Calculated properties

r²SCAN+rVV10 gives BPS₃ (P2₁2₁2₁, no. 19) a cell volume V of 457.8 Å³ and a number of formula units Z of 4.
r²SCAN gives Si2TeSe (R-3m) a unit cell volume (hexagonal axes, 12 atoms) of 266.0 Å³.